First-principles data

r2SCAN gives V<sub>3</sub>Rb<sub>2</sub>O<sub>6</sub>F<sub>5</sub> (Amm2, orthorhombic) a net magnetic moment of 0.00 μB/formula unit. r2SCAN+rVV10 predicts that lithium tetrathioantimonate (Pmn2<sub>1</sub>, orthorhombic) has a net magnetic moment of 0.00 μB/formula unit. PBEsol predicts that Sc2MnCuGe4 (Amm2) (remark: another spin order may be lower) has a net magnetic moment of 1.10 μB/formula unit. PBEsol predicts that AlFeH<sub>6</sub> (R-3, rhombohedral) (remark: another spin order may be lower) has a net magnetic moment of 1.00 μB/formula unit. PBEsol predicts that AgReF<sub>6</sub> (R-3, rhombohedral) has a net magnetic moment of 2.0 μB/formula unit. r2SCAN predicts that Tl<sub>2</sub>Mg<sub>2</sub>Ba (I4/mmm, tetragonal) has a net magnetic moment of 0.00 μB/formula unit. PBE predicts that ZnPt<sub>2</sub>Mn (I4/mmm, tetragonal) has a net magnetic moment of 0.00 μB/formula unit. r2SCAN+rVV10 gives Co<sub>2</sub>TeSe (P4mm, tetragonal) a net magnetic moment of 0.00 μB/formula unit. PBEsol predicts that Co<sub>5</sub>Cr (Pm, monoclinic) (remark: doubtful: it relaxed to a cell whose proportions differ from the given one's by over 8%; another spin order may be lower) has a net magnetic moment of 4.49 μB/formula unit. r2SCAN+rVV10 predicts that WCd<sub>15</sub>Hg<sub>8</sub>Se<sub>16</sub>S<sub>8</sub> (P1, triclinic) has a net magnetic moment of 0.00 μB/formula unit. WC predicts that Ni<sub>3</sub>PtFe<sub>2</sub> (P4/mmm, tetragonal) (remark: another spin order may be lower) has a net magnetic moment of 7.50 μB/formula unit. r2SCAN predicts that ZnSiBi<sub>2</sub> (I-42d, tetragonal) has a net magnetic moment of 0.00 μB/formula unit. PBEsol predicts that Pb<sub>3</sub>Mn<sub>2</sub>Se<sub>2</sub>Te<sub>3</sub> (R3m, rhombohedral) (remark: not the ground state) has a net magnetic moment of 9.84 μB/formula unit. HSE06 predicts that Fe<sub>9</sub>Se<sub>2</sub>S<sub>6</sub> (I4/mmm, tetragonal) (remark: doubtful; another spin order may be lower) has a net magnetic moment of 24.35 μB/formula unit. r2SCAN+D4 predicts that ZrGeTe<sub>3</sub> (Pnma, orthorhombic) has a net magnetic moment of 0.00 μB/formula unit. r2SCAN predicts that SnRh<sub>2</sub>Li (Fm-3m, cubic) has a net magnetic moment of 0.00 μB/formula unit. r2SCAN+rVV10 predicts that antiperovskite SnCa<sub>3</sub>O has a net magnetic moment of 0.00 μB/formula unit. r2SCAN gives Ga<sub>2</sub>CuIr<sub>2</sub>NiTi<sub>2</sub> (P-4m2, tetragonal) a net magnetic moment of 0.00 μB/formula unit. PBE predicts that VLiNaO<sub>2</sub> (Cm, monoclinic) has a net magnetic moment of 0.00 μB/formula unit. HSE06 predicts that Ca3FeN3 (Cmcm) (remark: other calculations of this phase find no net moment) has a net magnetic moment of 3.00 μB/formula unit. r2SCAN+rVV10 gives SmTe<sub>2</sub>I (Cmcm, orthorhombic) (remark: 4f moments left out) a net magnetic moment of 0.00 μB/formula unit. PBEsol predicts that BePt<sub>2</sub>PdCa<sub>2</sub> (C2/m, monoclinic) has a net magnetic moment of 0.00 μB/formula unit. PBE+U gives WNiMn<sub>2</sub>O<sub>6</sub> (R3, rhombohedral) (remark: other calculations of this phase find no net moment) a net magnetic moment of 2.0 μB/formula unit. r2SCAN+rVV10 predicts that MgCu<sub>2</sub>GeSe<sub>4</sub> (I-4, tetragonal) has a net magnetic moment of 0.00 μB/formula unit. r2SCAN+rVV10 gives Cu<sub>7</sub>NaK<sub>6</sub>Te<sub>7</sub> (P6<sub>3</sub>/m, hexagonal) a net magnetic moment of 0.00 μB/formula unit. r2SCAN predicts that Ag<sub>2</sub>LaBa<sub>2</sub> (P2<sub>1</sub>/m, monoclinic) has a net magnetic moment of 0.00 μB/formula unit. r2SCAN predicts that Co<sub>3</sub>Ta<sub>2</sub>Si (P6<sub>3</sub>/mmc, hexagonal) has a net magnetic moment of 0.39 μB/formula unit. r2SCAN gives Cu<sub>2</sub>Ni<sub>2</sub>Co (I4/mmm, tetragonal) (remark: other calculations of this phase find no net moment) a net magnetic moment of 3.11 μB/formula unit. r2SCAN predicts that InNb<sub>6</sub>Ta (R-3m, rhombohedral) has a net magnetic moment of 0.00 μB/formula unit. HSE06 predicts that Ac2MgSe4 (Pnma) has a net magnetic moment of 0.00 μB/formula unit. BLYP predicts that Ni<sub>4</sub>Pt (I4/m, tetragonal) has a net magnetic moment of 2.82 μB/formula unit. PBEsol predicts that MnFe8Co3Pd4 (P4mm) (remark: another spin order may be lower) has a net magnetic moment of 27.74 μB/formula unit.